{"formula": "orthorhombic AuBaFS", "sg": "Cmme", "xc": "r2SCAN", "electrons per atom (filled shells, Ba 5p)": 6.0, "band centre from the valence band top (filled shells, Ba 5p) [eV]": -12.74, "electrons per atom (filled shells, Au 5d)": 9.6, "band centre from the valence band top (filled shells, Au 5d) [eV]": -3.69, "electrons per atom (filled shells, S 3p)": 5.0, "band centre from the valence band top (filled shells, S 3p) [eV]": -2.98}
{"formula": "AgV2(P2O7)2", "sg": "P-1", "xc": "r2SCAN+U", "electrons per atom (filled shells, Ag 4d)": 9.9, "band centre from the valence band top (filled shells, Ag 4d) [eV]": -1.80, "electrons per atom (filled shells, V 3d)": 3.0, "band centre from the valence band top (filled shells, V 3d) [eV]": -3.44, "electrons per atom (filled shells, P 3p)": 1.1, "band centre from the valence band top (filled shells, P 3p) [eV]": -7.14}
{"formula": "SnAs4Se7", "sg": "P-3m1", "xc": "r2SCAN+rVV10", "electrons per atom (filled shells, Se 4p)": 4.3, "band centre from the valence band top (filled shells, Se 4p) [eV]": -3.15}
{"formula": "C7H11NO5", "sg": "P-1", "xc": "r2SCAN+rVV10", "electrons per atom (filled shells, C 2p)": 2.6, "band centre from the valence band top (filled shells, C 2p) [eV]": -5.40, "electrons per atom (filled shells, H 1s)": 0.5, "band centre from the valence band top (filled shells, H 1s) [eV]": -6.37, "electrons per atom (filled shells, O 2p)": 4.8, "band centre from the valence band top (filled shells, O 2p) [eV]": -3.56}
{"formula": "BaCuZn3", "sg": "Cmcm", "xc": "r2SCAN", "electrons per atom (filled shells, Ba 5p)": 6.0, "band centre from the Fermi level (filled shells, Ba 5p) [eV]": -13.88, "electrons per atom (filled shells, Cu 3d)": 9.8, "band centre from the Fermi level (filled shells, Cu 3d) [eV]": -3.15, "electrons per atom (filled shells, Zn 3d)": 10, "band centre from the Fermi level (filled shells, Zn 3d) [eV]": -7.47}
{"formula": "tetragonal Ca₅LaMg₄", "sg": "P4/mmm", "xc": "r2SCAN", "electrons per atom (filled shells, La 5d)": 2.6, "band centre from the Fermi level (filled shells, La 5d) [eV]": -0.73, "electrons per atom (filled shells, La 4f)": 0.1, "band centre from the Fermi level (filled shells, La 4f) [eV]": -0.39}
{"formula": "La2Ta2O5Se2", "sg": "I4/mmm", "xc": "r2SCAN", "electrons per atom (filled shells, O 2p)": 4.8, "band centre from the Fermi level (filled shells, O 2p) [eV]": -6.47, "electrons per atom (filled shells, Se 4p)": 4.6, "band centre from the Fermi level (filled shells, Se 4p) [eV]": -4.20}
{"formula": "trigonal BaBiCsI₆", "sg": "P312", "xc": "r2SCAN+rVV10", "electrons per atom (filled shells, Bi 6p)": 2.3, "electrons per atom (filled shells, I 5p)": 5.5, "band centre from the valence band top (filled shells, I 5p) [eV]": -0.77}
{"formula": "rhombohedral AgPdSe₂", "sg": "R3̄m", "xc": "r2SCAN", "electrons per atom (filled shells, Ag 4d)": 9.8, "band centre from the Fermi level (filled shells, Ag 4d) [eV]": -4.15, "electrons per atom (filled shells, Pd 4d)": 8.9, "band centre from the Fermi level (filled shells, Pd 4d) [eV]": -3.37, "electrons per atom (filled shells, Se 4p)": 4.5, "band centre from the Fermi level (filled shells, Se 4p) [eV]": -3.65}
{"formula": "Al(SH)Se", "sg": "Cm", "xc": "r2SCAN+rVV10", "electrons per atom (filled shells, Al 3p)": 1.6, "electrons per atom (filled shells, H 1s)": 0.5, "band centre from the valence band top (filled shells, H 1s) [eV]": -5.08, "electrons per atom (filled shells, Se 4p)": 4.6, "band centre from the valence band top (filled shells, Se 4p) [eV]": -3.13, "electrons per atom (filled shells, S 3p)": 4.6}
{"formula": "monoclinic Ga₂La₃Ru₂", "sg": "P2₁/m", "xc": "r2SCAN", "electrons per atom (filled shells, Ga 4s)": 1.2, "band centre from the Fermi level (filled shells, Ga 4s) [eV]": -6.36, "electrons per atom (filled shells, Ga 4p)": 2.0, "band centre from the Fermi level (filled shells, Ga 4p) [eV]": -1.93}
{"formula": "CaAuZnSi2", "sg": "I-4m2", "xc": "r2SCAN", "electrons per atom (filled shells, Au 5d)": 9.6, "band centre from the Fermi level (filled shells, Au 5d) [eV]": -5.80, "electrons per atom (filled shells, Zn 3d)": 10, "band centre from the Fermi level (filled shells, Zn 3d) [eV]": -8.01, "electrons per atom (filled shells, Si 3p)": 3.7, "band centre from the Fermi level (filled shells, Si 3p) [eV]": -3.69}
{"formula": "monoclinic C₂₄H₂₈EuLiN₈S₄", "sg": "C2", "xc": "r2SCAN+rVV10", "electrons per atom (filled shells, Eu 5d)": 1.3, "band centre from the valence band top (filled shells, Eu 5d) [eV]": -2.39, "electrons per atom (filled shells, Eu 4f)": 6.4, "band centre from the valence band top (filled shells, Eu 4f) [eV]": -0.91, "electrons per atom (filled shells, C 2p)": 2.7, "band centre from the valence band top (filled shells, C 2p) [eV]": -5.41}
{"formula": "monoclinic Cs₂Pb₂Te₃", "sg": "C2/c", "xc": "r2SCAN+rVV10", "electrons per atom (filled shells, Cs 5p)": 6.0, "band centre from the valence band top (filled shells, Cs 5p) [eV]": -8.87, "electrons per atom (filled shells, Pb 6s)": 1.9, "band centre from the valence band top (filled shells, Pb 6s) [eV]": -7.83, "electrons per atom (filled shells, Pb 6p)": 1.9, "electrons per atom (filled shells, Te 5s)": 1.8}
{"formula": "Mg14ZrAl", "sg": "Amm2", "xc": "r2SCAN", "electrons per atom (filled shells, Zr 4d)": 3.9, "band centre from the Fermi level (filled shells, Zr 4d) [eV]": -1.25, "electrons per atom (filled shells, Al 3p)": 3.3, "band centre from the Fermi level (filled shells, Al 3p) [eV]": -2.50}
{"formula": "trigonal Bi₂La₃Rh₄Sb₂", "sg": "P3̄m1", "xc": "r2SCAN", "electrons per atom (filled shells, Sb 5p)": 3.5, "band centre from the Fermi level (filled shells, Sb 5p) [eV]": -3.00}
{"formula": "La2Au6Zn", "sg": "P-3m1", "xc": "r2SCAN", "electrons per atom (filled shells, Zn 3d)": 10, "band centre from the Fermi level (filled shells, Zn 3d) [eV]": -7.48}
{"formula": "tetragonal La₂P₄Rh₃Zn", "sg": "P4̄m2", "xc": "r2SCAN", "electrons per atom (filled shells, La 5d)": 2.3, "band centre from the Fermi level (filled shells, La 5d) [eV]": -3.19, "electrons per atom (filled shells, La 4f)": 0.2, "band centre from the Fermi level (filled shells, La 4f) [eV]": -2.04, "electrons per atom (filled shells, Rh 4d)": 8.3, "band centre from the Fermi level (filled shells, Rh 4d) [eV]": -3.13}
{"formula": "Co3(PO4)2·H2O", "sg": "P21/c", "xc": "r2SCAN+U", "electrons per atom (filled shells, Co 3d)": 7.2, "band centre from the valence band top (filled shells, Co 3d) [eV]": -2.63, "electrons per atom (filled shells, H 1s)": 0.4, "band centre from the valence band top (filled shells, H 1s) [eV]": -7.62, "electrons per atom (filled shells, P 3p)": 1.0, "band centre from the valence band top (filled shells, P 3p) [eV]": -6.03}
{"formula": "orthorhombic Ga₃GeSr₂", "sg": "Pmm2", "xc": "r2SCAN", "electrons per atom (filled shells, Ge 4p)": 3.3, "band centre from the Fermi level (filled shells, Ge 4p) [eV]": -2.78}
{"formula": "monoclinic Br₂NbO", "sg": "C2", "xc": "r2SCAN+rVV10", "electrons per atom (filled shells, Nb 4d)": 3.2, "band centre from the valence band top (filled shells, Nb 4d) [eV]": -3.22, "electrons per atom (filled shells, O 2p)": 4.7, "band centre from the valence band top (filled shells, O 2p) [eV]": -4.02, "electrons per atom (filled shells, Br 4p)": 5.2, "band centre from the valence band top (filled shells, Br 4p) [eV]": -2.99}
{"formula": "monoclinic BiO₄Y", "sg": "C2/c", "xc": "r2SCAN", "electrons per atom (filled shells, O 2p)": 4.9, "band centre from the valence band top (filled shells, O 2p) [eV]": -1.91}
{"formula": "PtCu3Zn6", "sg": "P21/m", "xc": "r2SCAN", "electrons per atom (filled shells, Pt 5d)": 9.4, "band centre from the Fermi level (filled shells, Pt 5d) [eV]": -3.59, "electrons per atom (filled shells, Cu 3d)": 9.8, "band centre from the Fermi level (filled shells, Cu 3d) [eV]": -3.41, "electrons per atom (filled shells, Zn 3d)": 10, "band centre from the Fermi level (filled shells, Zn 3d) [eV]": -7.82}
{"formula": "orthorhombic Ca₆MgZn₅", "sg": "Cmmm", "xc": "r2SCAN", "electrons per atom (filled shells, Zn 3d)": 10, "band centre from the Fermi level (filled shells, Zn 3d) [eV]": -7.13}
{"formula": "Na3LaSc2Se6", "sg": "C2/m", "xc": "r2SCAN+rVV10", "electrons per atom (filled shells, La 5d)": 1.8, "electrons per atom (filled shells, La 4f)": 0.2, "band centre from the valence band top (filled shells, La 4f) [eV]": -1.07, "electrons per atom (filled shells, Sc 3d)": 1.6, "electrons per atom (filled shells, Se 4p)": 4.9, "band centre from the valence band top (filled shells, Se 4p) [eV]": -1.72}
{"formula": "monoclinic Cd₂HgTe₃", "sg": "Cc", "xc": "r2SCAN+rVV10", "electrons per atom (filled shells, Te 5p)": 5.0, "band centre from the valence band top (filled shells, Te 5p) [eV]": -2.14}
{"formula": "rhombohedral MgO₁₂S₃Sn", "sg": "R3c", "xc": "r2SCAN", "electrons per atom (filled shells, O 2p)": 4.9, "band centre from the valence band top (filled shells, O 2p) [eV]": -3.04}
{"formula": "triclinic MnAl₂(PO₄)₂(OH)₂·8H₂O", "sg": "P1̄", "xc": "r2SCAN+U", "electrons per atom (filled shells, Mn 3d)": 5.2, "band centre from the valence band top (filled shells, Mn 3d) [eV]": -1.80, "electrons per atom (filled shells, Al 3p)": 0.7, "band centre from the valence band top (filled shells, Al 3p) [eV]": -6.17, "electrons per atom (filled shells, H 1s)": 0.4, "band centre from the valence band top (filled shells, H 1s) [eV]": -8.10}
{"formula": "La3BiSe6", "sg": "Cmc21", "xc": "r2SCAN+rVV10", "electrons per atom (filled shells, La 5d)": 1.8, "electrons per atom (filled shells, La 4f)": 0.2, "band centre from the valence band top (filled shells, La 4f) [eV]": -1.04, "electrons per atom (filled shells, Bi 6s)": 1.9, "band centre from the valence band top (filled shells, Bi 6s) [eV]": -10.24, "electrons per atom (filled shells, Bi 6p)": 2.3}
{"formula": "Ba3Ru2Sn7", "sg": "Cmmm", "xc": "r2SCAN", "electrons per atom (filled shells, Sn 5p)": 2.8, "band centre from the Fermi level (filled shells, Sn 5p) [eV]": -2.18}
{"formula": "Y3Au4Si2", "sg": "C2/m", "xc": "r2SCAN", "electrons per atom (filled shells, Y 4d)": 2.1, "band centre from the Fermi level (filled shells, Y 4d) [eV]": -2.95, "electrons per atom (filled shells, Au 5d)": 9.6, "band centre from the Fermi level (filled shells, Au 5d) [eV]": -5.30, "electrons per atom (filled shells, Si 3p)": 3.4, "band centre from the Fermi level (filled shells, Si 3p) [eV]": -3.02}
{"formula": "hexagonal FeSc₆Te₂", "sg": "P6̄2m", "xc": "r2SCAN", "electrons per atom (filled shells, Te 5p)": 4.6, "band centre from the Fermi level (filled shells, Te 5p) [eV]": -4.72}